Simulation summary

[r2SCAN shifted to the HSE06 gap] YPS₄ in I4₁/acd, tetragonal: ordinary-ray index of refraction at a wavelength of 589 nm = 2.45, refractive index along the c axis at 589 nm = 2.50
[r2SCAN+rVV10 shifted to the HSE06 gap] PdGeS3 in Cmc21: refractive index for 589 nm light polarised parallel to the a-axis = 3.68, index of refraction for b-polarized light (589 nm) = 3.00, refractive index along the c axis at 589 nm = 3.71
[r2SCAN+rVV10 shifted to the HSE06 gap] Cs₇SbH₂Br₂ in Imm2, orthorhombic: refractive index for 589 nm light polarised parallel to the a-axis = 2.67, index of refraction for b-polarized light (589 nm) = 4.17, refractive index along the c axis at 589 nm = 2.57
[r2SCAN shifted to the HSE06 gap] MgPa₂S₅ in Pbam, orthorhombic: refractive index for 589 nm light polarised parallel to the a-axis = 3.47, index of refraction for b-polarized light (589 nm) = 3.51, refractive index along the c axis at 589 nm = 2.92